Simulation summary

With r2SCAN, we obtain for Hf4Rh7Sn6 (Im-3m, no. 229) a Re(ε) at 633 nm of 11 and an ε″(633 nm) of 28.

Calculations on YZrRhIr (P4mm) with r2SCAN yield a Re(ε) at 633 nm of -0.83 and an ε″(633 nm) of 14.